Simulation summary

| Compound | Symmetry | Case | Functional | Electron effective mass [mₑ] |
|---|---|---|---|---|
| GaYN2 | P3m1 | under biaxial strain of -2.25% in the (11-20) plane, other dimensions fixed | DFT (LDA) | 0.17 |